Calculated properties

We ran r2SCAN and HSE06 on Zn2InCr3S8 (R-3m) and found that its frequency of the strongest IR mode is 317 cm-1, its integrated intensity of the strongest infrared absorption band is 1803 km/mol, its total infrared absorption intensity is 4234 km/mol and its maximum polar-mode LO frequency ωLO is 387 cm-1.
When AgMg2InTe4 (silver magnesium indium telluride) (I-42m) is calculated with r2SCAN+rVV10 and r2SCAN, the frequency of the strongest IR mode is 246 cm-1, the integrated intensity of the strongest infrared absorption band is 597 km/mol, the total infrared absorption intensity is 1459 km/mol and the maximum polar-mode LO frequency ωLO is 281 cm-1.
We ran DFT (r2SCAN) on Zn2Ba2O2TeSe (P3m1) and found that its frequency of the strongest IR mode is 279 cm-1, its integrated intensity of the strongest infrared absorption band is 1601 km/mol, its total infrared absorption intensity is 3464 km/mol and its maximum polar-mode LO frequency ωLO is 586 cm-1.
When AlNaP2S6 (Fdd2) is calculated with DFT (r2SCAN), the frequency of the strongest IR mode is 593 cm-1, the integrated intensity of the strongest infrared absorption band is 418 km/mol, the total infrared absorption intensity is 3393 km/mol and the maximum polar-mode LO frequency ωLO is 617 cm-1.
We ran r2SCAN+rVV10 and r2SCAN on ScAlTe3 (scandium aluminum telluride) (Ama2) and found that its frequency of the strongest IR mode is 177 cm-1, its integrated intensity of the strongest infrared absorption band is 513 km/mol, its total infrared absorption intensity is 1814 km/mol and its maximum polar-mode LO frequency ωLO is 361 cm-1.
When KBi2CuS4 (potassium bismuth copper sulfide) (Cmc2_1) is calculated with DFT (r2SCAN), the frequency of the strongest IR mode is 44 cm-1, the integrated intensity of the strongest infrared absorption band is 1069 km/mol, the total infrared absorption intensity is 5487 km/mol and the maximum polar-mode LO frequency ωLO is 279 cm-1.
When CuGaS2O8 (C2/m) is calculated with DFT (r2SCAN), the frequency of the strongest IR mode is 1058 cm-1, the integrated intensity of the strongest infrared absorption band is 2411 km/mol, the total infrared absorption intensity is 8182 km/mol and the maximum polar-mode LO frequency ωLO is 1271 cm-1.
We ran DFT (r2SCAN) on Zn3Sn2O7 (zinc tin oxide) (Cmc2_1) and found that its frequency of the strongest IR mode is 429 cm-1, its integrated intensity of the strongest infrared absorption band is 1613 km/mol, its total infrared absorption intensity is 7815 km/mol and its maximum polar-mode LO frequency ωLO is 710 cm-1.
We ran r2SCAN+rVV10 and HSE06 on NaGdSe2 (sodium gadolinium selenide) (R-3m) and found that its frequency of the strongest IR mode is 146 cm-1, its integrated intensity of the strongest infrared absorption band is 537 km/mol, its total infrared absorption intensity is 906 km/mol and its maximum polar-mode LO frequency ωLO is 221 cm-1.
We ran r2SCAN+U and HSE06 on NiCoFeO4 (nickel cobalt iron oxide) (Imma) and found that its frequency of the strongest IR mode is 573 cm-1, its integrated intensity of the strongest infrared absorption band is 831 km/mol, its total infrared absorption intensity is 4269 km/mol and its maximum polar-mode LO frequency ωLO is 742 cm-1.
We ran r2SCAN+rVV10 and r2SCAN on SrInBF6 (P1) and found that its frequency of the strongest IR mode is 1114 cm-1, its integrated intensity of the strongest infrared absorption band is 723 km/mol, its total infrared absorption intensity is 3222 km/mol and its maximum polar-mode LO frequency ωLO is 1162 cm-1.
We ran DFT (r2SCAN) on BiB3F12 (P6_3/m) and found that its frequency of the strongest IR mode is 889 cm-1, its integrated intensity of the strongest infrared absorption band is 3131 km/mol, its total infrared absorption intensity is 9182 km/mol and its maximum polar-mode LO frequency ωLO is 1316 cm-1.
We ran r2SCAN+U and HSE06 on Ba2CrWO6 (barium chromium tungsten oxide) (I4/mmm) and found that its frequency of the strongest IR mode is 594 cm-1, its integrated intensity of the strongest infrared absorption band is 3340 km/mol, its total infrared absorption intensity is 11039 km/mol and its maximum polar-mode LO frequency ωLO is 735 cm-1.
We ran r2SCAN+U and HSE06 on Sr2LaMoO6 (strontium lanthanum molybdenum oxide) (C2/m) and found that its frequency of the strongest IR mode is 445 cm-1, its integrated intensity of the strongest infrared absorption band is 2127 km/mol, its total infrared absorption intensity is 12853 km/mol and its maximum polar-mode LO frequency ωLO is 718 cm-1.
When ZnAl4O7 (zinc aluminum oxide) (C2/c) is calculated with DFT (r2SCAN), the frequency of the strongest IR mode is 567 cm-1, the integrated intensity of the strongest infrared absorption band is 1275 km/mol, the total infrared absorption intensity is 7958 km/mol and the maximum polar-mode LO frequency ωLO is 975 cm-1.
When Ca2CrO7P (Cm) is calculated with r2SCAN+U and HSE06, the frequency of the strongest IR mode is 768 cm-1, the integrated intensity of the strongest infrared absorption band is 1372 km/mol, the total infrared absorption intensity is 9616 km/mol and the maximum polar-mode LO frequency ωLO is 1130 cm-1.
We ran DFT (r2SCAN) on Zn2PtO4 (zinc platinum oxide) (P4_322) and found that its frequency of the strongest IR mode is 553 cm-1, its integrated intensity of the strongest infrared absorption band is 627 km/mol, its total infrared absorption intensity is 3350 km/mol and its maximum polar-mode LO frequency ωLO is 656 cm-1.
When Co4SnSe8 (cobalt tin selenide) (F-43m) is calculated with DFT (r2SCAN), the frequency of the strongest IR mode is 273 cm-1, the integrated intensity of the strongest infrared absorption band is 277 km/mol, the total infrared absorption intensity is 517 km/mol and the maximum polar-mode LO frequency ωLO is 281 cm-1.
We ran DFT (r2SCAN) on In2BP3O12 (P63/m) and found that its frequency of the strongest IR mode is 1082 cm-1, its integrated intensity of the strongest infrared absorption band is 2912 km/mol, its total infrared absorption intensity is 14778 km/mol and its maximum polar-mode LO frequency ωLO is 1447 cm-1.
We ran DFT (r2SCAN) on CsLi2BS3 (Pnma) and found that its frequency of the strongest IR mode is 862 cm-1, its integrated intensity of the strongest infrared absorption band is 748 km/mol, its total infrared absorption intensity is 2586 km/mol and its maximum polar-mode LO frequency ωLO is 900 cm-1.
We ran r2SCAN+rVV10 and r2SCAN on Al(OH)2Br·2H2O (C2/c) and found that its frequency of the strongest IR mode is 3493 cm-1, its integrated intensity of the strongest infrared absorption band is 2642 km/mol, its total infrared absorption intensity is 10808 km/mol and its maximum polar-mode LO frequency ωLO is 3756 cm-1.
We ran DFT (r2SCAN) on Nb2MoO8 (P1) and found that its frequency of the strongest IR mode is 697 cm-1, its integrated intensity of the strongest infrared absorption band is 3946 km/mol, its total infrared absorption intensity is 22079 km/mol and its maximum polar-mode LO frequency ωLO is 994 cm-1.
We ran r2SCAN+rVV10 and r2SCAN on NaMg2(SO3)2(OH)·H2O (P-1) and found that its frequency of the strongest IR mode is 3385 cm-1, its integrated intensity of the strongest infrared absorption band is 1855 km/mol, its total infrared absorption intensity is 10559 km/mol and its maximum polar-mode LO frequency ωLO is 3672 cm-1.
We ran DFT (r2SCAN) on witherite (BaCO3) (Pnma) and found that its frequency of the strongest IR mode is 1430 cm-1, its integrated intensity of the strongest infrared absorption band is 1250 km/mol, its total infrared absorption intensity is 3126 km/mol and its maximum polar-mode LO frequency ωLO is 1532 cm-1.